r2SCAN meta-GGA gives the InMgY (10-10) surface (P-62m, No. 189) (terminated by In over Y) a WF of 4.0 eV.

r2SCAN+rVV10 predicts that FrCu2ICl2 (P21/m) has a principal component of the electric field gradient at the francium site of -5.53 ×10²¹ V/m², a francium electric field gradient (EFG) asymmetry parameter of 0.89, a principal component of the electric field gradient at the copper site of 2.62 ×10²¹ V/m², a copper electric field gradient (EFG) asymmetry parameter of 0.95, an absolute value of the nuclear quadrupole coupling constant of copper of 13.9 MHz and a highest Cu NQR frequency of 7.96 MHz.

r2SCAN+U+rVV10 gives FeNaK3Cl6 (C2/c, No. 15) an electron occupation of the 3p subshell per potassium atom of 6.0, a centre of gravity of the occupied K 3p states with respect to the top of the valence band of -12.30 eV, an electron occupation of the 3d subshell per iron atom of 6.2, a centre of gravity of the occupied Fe 3d states with respect to the top of the valence band of -3.43 eV, an electron occupation of the 3p subshell per chlorine atom of 5.7 and a centre of gravity of the occupied Cl 3p states with respect to the top of the valence band of -2.23 eV.

r2SCAN meta-GGA predicts that a neutral N vacancy in LiV2N3 (Cmcm) has a vacancy-induced change in total magnetic moment of 0.43 Bohr magnetons.

r2SCAN meta-GGA gives Ga2IrTi3 (P4/mmm, No. 123) a principal component of the electric field gradient at the gallium site of -0.24 ×10²¹ V/m², a gallium electric field gradient (EFG) asymmetry parameter of 0.00, an absolute value of the nuclear quadrupole coupling constant of gallium of 0.999 MHz and a highest Ga NQR frequency of 0.500 MHz.

r2SCAN+rVV10 predicts that AuZnRbSe2 (Cmme, No. 67) has a closest Au–Se contact distance of 2.44 Å, a closest Zn–Se contact distance of 2.49 Å and a closest Rb–Se contact distance of 3.60 Å.

r2SCAN meta-GGA gives the (013) surface of Ta3Mo5 (Immm) (ending in half a plane of Ta over Ta and Mo) a scalar surface stress ½ Tr f (positive if tensile) of 2.1 N/m.

r2SCAN meta-GGA gives Pt3MgSr2Sb4 (P-4m2, No. 115) an absolute value of the nuclear quadrupole coupling constant of magnesium of 2.67 MHz and a highest Mg NQR frequency of 0.802 MHz.

r2SCAN meta-GGA gives the Co6TiSc (110) surface (Fm-3m, No. 225) a WF of 4.2 eV.

r2SCAN shifted to the HSE06 gap gives ordered Hg0.5Zn0.5CrO4 (P-3m1, No. 164) a long-wavelength refractive index of 2.23, an ion-clamped dielectric constant of 4.98, a real part of the complex refractive index at 589 nm of 2.36, a birefringence in the long-wavelength limit of 0.043, a birefringence at 589 nm of 0.092 and an Abbe's number of 12.

AM05 gives TiSiO4 (I-4m2) (remark: doubtful) an electron effective mass of 1.03 m0.

HSE06+D3 gives C6H8B2O4 (P-1, No. 2) a theoretical band gap of 4.3 eV.

HSE06 + spin-orbit coupling predicts that n-type conduction in α-PbF2 (Pnma, No. 62) has a thermoelectric power (TEP) at 600 K with doping of 1e+18 per cubic centimetre of -679 uV/K, a thermoelectric power (TEP) at 600 K with doping of 1e+19 per cubic centimetre of -482 uV/K, a thermoelectric power (TEP) at 600 K with doping of 1e+20 per cubic centimetre of -296 uV/K and a thermoelectric power (TEP) at 600 K with doping of 1e+21 per cubic centimetre of -148 uV/K.

r2SCAN meta-GGA predicts that CuTiGe2 (P4/nmm, No. 129) has a mean atoms-in-molecules (AIM) charge on Ti of 1.35 e, a mean atoms-in-molecules (AIM) charge on Cu of -0.16 e and a mean atoms-in-molecules (AIM) charge on Ge of -0.59 e.

r2SCAN meta-GGA gives AgBaP3O9 (P2_12_12_1, No. 19) a hole effective mass along [001] of 16 m0.

r2SCAN+rVV10 gives glassy Al24.4B15.6O60 (remark: a learned potential made the glass) an amorphous limit of thermal conductivity (Cahill–Pohl) at room temperature of 1.3 W m-1 K-1, a high-temperature limit of the Cahill-Pohl minimum thermal conductivity of 1.6 W m-1 K-1, a longitudinal wave velocity of 6.90 km/s and a vT of 3.86 km/s.